Formula; Space group; Method; Band gap E_g neglecting spin-orbit coupling (r2SCAN) [eV]
Na2CdHfO4; #10; DFT-r2SCAN; 2.93
PbHgI2; #160; DFT-r2SCAN; 2.12
NaBi2Cl7; P-1; DFT-r2SCAN; 3.74
NaLiS; #129; DFT-r2SCAN; 3.88
Mg30CdZnO32; #123; DFT-r2SCAN; 4.31
Ba4PHS2; #74; DFT-r2SCAN; 0.94
Bi2Cu2HfO4Se2; #139; DFT-r2SCAN; 0.68
CaSn2Te3; #164; DFT-r2SCAN; 0.78
CoAsTe; #61; DFT-r2SCAN; 0.22
RbK2GeSe3; #12; DFT-r2SCAN; 2.36
ThRhBi; #216; DFT-r2SCAN; 0.76
NaBiZn2F8; Cmmm; DFT-r2SCAN; 4.72
K3In3SnS8; #166; DFT-r2SCAN; 1.78
Ra2YNbO6; #225; DFT-r2SCAN; 3.49
Ca2LaNbO6; P21/c; DFT-r2SCAN; 3.81
C14H20O3; P-1; DFT-r2SCAN; 3.97
SrCaSe2; P4/mmm; DFT-r2SCAN; 2.56
K2Ca4Si8O21; #2; DFT-r2SCAN; 5.29
Ag3I2Cl; #156; DFT-r2SCAN; 1.42
C16H12N2S; P-1; DFT-r2SCAN; 3.06
CdUTiO6; #163; DFT-r2SCAN; 2.23
NaYO2; C2/c; DFT-r2SCAN; 5.07
BaAg2HfS4; #23; DFT-r2SCAN; 1.32
K2OsCdH6; P-3m1; DFT-r2SCAN; 2.36
KPI4; C2; DFT-r2SCAN; 2.03
Rb3SrCd2Br9; #164; DFT-r2SCAN; 2.84
Y2MgHfO6; #146; DFT-r2SCAN; 5.39
CaGa2Cl8; #12; DFT-r2SCAN; 4.75
SrCd(OH)2Cl2; #156; DFT-r2SCAN; 3.83
C13H22O; P21; DFT-r2SCAN; 4.03
C12H14O7; #4; DFT-r2SCAN; 4.28
Li2AgRhCl6; #146; DFT-r2SCAN; 1.76